Calculated properties

a-Si$_{22.7}$B$_{12.8}$O$_{64.5}$ by r²SCAN+rVV10 (remark: a learned potential made the glass) -> mass density 2.083 g/cm^3, elastic modulus 44.232 GPa, ⟨CN_cation⟩ 3.627, average distance between bonded atoms 1.545 Å, energy of formation -2.820 eV per atom
Mn$_2$ZnAl$_6$Sb$_6$Te$_3$ in R3 by r²SCANh -> ρ 4.50 g/cm^3, E$_{compound}$ − E$_{competing}$ phases 26 meV atom⁻¹
NaAlHfO$_4$ in I$\bar{4}$ by DFT-r2SCAN -> ρ 4.299 g/cm^3, mean nearest-neighbor separation 1.875 Å, unit-cell parameter a 5.245 Å, lattice parameter c 8.213 Å, mean Hf-site bond distance (CN = 4) 1.950 Å
ordered Ga$_{0.2}$Al$_{0.8}$N in R3m by DFT-r2SCAN -> ρ 3.87 g/cm^3, E$_{compound}$ − E$_{competing}$ phases 24 meV atom⁻¹, atomisation energy per atom 5.53 eV per atom
AgSnBr3 in Cm by r²SCAN+rVV10 -> ρ 5.14 g/cm^3, atomisation energy per atom 2.85 eV per atom
PbBiVO$_5$ in C2/m by DFT-r2SCAN -> ρ 7.46 g/cm^3
BGe$_2$As in I$\bar{4}$2d by DFT-HSE06 -> ρ 5.393 g/cm^3, mean nearest-neighbor separation 2.183 Å, unit-cell parameter a 5.241 Å, lattice parameter c 10.36 Å, mean separation ⟨d⟩ between germanium and its 2 closest neighbors 2.091 Å
NbS2 in P63mc by r²SCAN+rVV10 -> ρ 4.42 g/cm^3; vs experimental value: NbS2 (rhombohedral, R3m): density = 4.4 g/cm³ (298 K)
BaNb3VO6 in Pmmm by DFT-r2SCAN -> ρ 6.75 g/cm^3, atomisation energy per atom 6.57 eV per atom, Fermi-level density of states 0.213 per eV per atom
CdMoN2 in P63/mmc by DFT-r2SCAN -> ρ 8.72 g/cm^3, E$_{compound}$ − E$_{competing}$ phases 155 meV atom⁻¹, atomisation energy per atom 4.24 eV per atom, Fermi-level density of states 0.09 per eV per atom
fcc Cu, no spin by DFT-r2SCAN -> ρ 9.25 g/cm^3, atomisation energy per atom 3.89 eV per atom, Fermi-level density of states 0.284 per eV per atom; vs experimental value: Cu (Fm-3m): cohesive energy = 81.2 kcal/mol (at 0 K); Cu (cubic, Fm-3m): density = 8.96 g/cm³ (298 K)
TaV3C4 in Pm-3m by DFT-r2SCAN -> ρ 8.270 g/cm^3, mean nearest-neighbor separation 2.124 Å, unit-cell parameter a 4.248 Å, mean separation ⟨d⟩ between tantalum and its 6 closest neighbors 2.124 Å, mean separation ⟨d⟩ between vanadium and its 6 closest neighbors 2.124 Å
Ba$_3$AlN$_3$ in P6$_3$/m by DFT-r2SCAN -> ρ 4.92 g/cm^3, E$_{compound}$ − E$_{competing}$ phases 80 meV atom⁻¹, atomisation energy per atom 4.30 eV per atom
epsilon-Ag$_3$Sn by DFT-r2SCAN -> ρ 9.75 g/cm^3, E$_{compound}$ − E$_{competing}$ phases 18 meV atom⁻¹, Fermi-level density of states 0.26 per eV per atom; vs experimental value: density = 9.93 g/cm³ (Cu3Ti type (oP8))
Li$_3$O in Pmmn, no spin by DFT-r2SCAN -> ρ 1.37 g/cm^3, atomisation energy per atom 3.36 eV per atom, Fermi-level density of states 0.12 per eV per atom
amorphous CoB alloy (atomic ratio Co:B = 77:23) by DFT-r2SCAN (remark: a learned potential made the glass) -> mass density 8.304 g/cm^3, mean coordination 12.095, average distance between bonded atoms 2.383 Å, energy of formation 0.021 eV per atom
CuZn$_2$SbSe$_4$ in I$\bar{4}$2m by r²SCAN+rVV10 (remark: elastically unstable) -> ρ 5.34 g/cm^3
amorphous CoP alloy (atomic ratio Co:P = 81:19) by DFT-r2SCAN (remark: a learned potential made the glass) -> mass density 8.163 g/cm^3, mean coordination 11.9, average distance between bonded atoms 2.481 Å, energy of formation -0.0839 eV per atom
Mg$_3$Co$_2$H$_{12}$ in P$\bar{4}$m2 by DFT-r2SCAN -> ρ 2.66 g/cm^3, E$_{compound}$ − E$_{competing}$ phases -45 meV atom⁻¹, atomisation energy per atom 2.76 eV per atom
Fe2TiO5 in C2/m by r²SCAN+U -> ρ 3.96 g/cm^3, E$_{compound}$ − E$_{competing}$ phases 66 meV atom⁻¹; vs experimental value: Fe2TiO5 (pseudobrookite, Cmcm): density = 4.406 g/cm³ (X-ray)
LaAu$_2$Al$_2$ in P4/nmm by DFT-r2SCAN -> ρ 9.39 g/cm^3, E$_{compound}$ − E$_{competing}$ phases -43 meV atom⁻¹, atomisation energy per atom 4.41 eV per atom, Fermi-level density of states 0.54 per eV per atom
ZrO(NO3)2 in R-3 by r²SCAN+rVV10 -> ρ 2.72 g/cm^3, E$_{compound}$ − E$_{competing}$ phases 56 meV atom⁻¹, atomisation energy per atom 4.81 eV per atom
a-Hf$_{16.7}$Si$_{16.7}$O$_{66.7}$ by r²SCAN+rVV10 (remark: a learned potential made the glass) -> mass density 5.676 g/cm^3, elastic modulus 101.618 GPa, ⟨CN_cation⟩ 5.039, average distance between bonded atoms 1.901 Å, energy of formation -3.291 eV per atom
WReC$_2$ in P$\bar{6}$m2 by DFT-r2SCAN -> ρ 16.07 g/cm^3, E$_{compound}$ − E$_{competing}$ phases 118 meV atom⁻¹, atomisation energy per atom 7.69 eV per atom, Fermi-level density of states 0.31 per eV per atom
MgSc3O in Cmmm by DFT-r2SCAN -> ρ 3.172 g/cm^3, mean nearest-neighbor separation 2.395 Å, unit-cell parameter a 6.410 Å, lattice parameter b 12.83 Å, lattice parameter c 4.460 Å, shortest interatomic distance involving Sc 2.201 Å
CuZnTa2O7 in Pc by r²SCAN+U -> ρ 8.08 g/cm^3
CaMn$_3$O$_4$ in Pm$\bar{3}$m by r²SCAN+U -> ρ 4.80 g/cm^3, E$_{compound}$ − E$_{competing}$ phases 33 meV atom⁻¹
Li$_4$Hf$_2$TiS$_6$ in P2$_1$/m by DFT-r2SCAN -> ρ 4.84 g/cm^3, E$_{compound}$ − E$_{competing}$ phases 131 meV atom⁻¹, atomisation energy per atom 4.72 eV per atom, Fermi-level density of states 0.20 per eV per atom
Sc$_2$FeCo$_3$ in P6$_3$/mmc by DFT-r2SCAN -> ρ 6.37 g/cm^3
CuMoO$_3$ in C2/c by DFT-r2SCAN -> ρ 4.47 g/cm^3, atomisation energy per atom 5.20 eV per atom
HgTlAsSe in R3m by DFT-r2SCAN -> ρ 7.661 g/cm^3, mean nearest-neighbor separation 2.655 Å, unit-cell parameter a 4.408 Å, lattice parameter c 21.59 Å, mean Tl-site bond distance (CN = 4) 2.697 Å
HgBiSb in Cm by DFT-PBEsol -> ρ 10.20 g/cm^3, E$_{compound}$ − E$_{competing}$ phases 35 meV atom⁻¹, Fermi-level density of states 0.32 per eV per atom